Simulation summary

We ran r2SCAN on orthorhombic V$_5$Au (space group Cmmm) and found that its γ (most stable face and termination) is 1.62 J/m^2.